DFT results

compound; symmetry; functional; result
Cs4IrO4; C2/m, #12; r²SCAN; cell volume (18 atoms) 447.0 Å³
Pb2SbTaO6; Amm2, #38; GGA-PBEsol; "unit cell volume 308.0 Å³; number of formula units Z 2"